Calculated properties

Compound  Symmetry  Functional  Calculated least direct gap [eV]
LiCoPdF6  P42nm  HSE  1.65
K3IrO5  #152  HSE  2.24